{"formula": "Ag3GeP7", "sg": "P21/m", "xc": "r2SCAN", "conventional cell volume (Z = 2) [Å³]": 422.4}
{"formula": "BiSF", "sg": "Pnma, #62", "xc": "HSE06+D3(BJ)", "conventional cell volume (12 atoms) [Å³]": 216.5}
{"formula": "zinc blende magnesium selenide", "sg": "F-43m, #216", "xc": "WC", "conventional cell volume [Å³]": 213.6, "number of formula units Z": 4, "volume per atom [Å³]": 26.70}
{"formula": "ScTiN2", "sg": "Pmmn, #59", "xc": "MACE-MPA-0 (machine-learned potential)", "conventional cell volume [Å³]": 83.40, "number of atoms in the cell": 8, "volume per atom [Å³]": 10.42}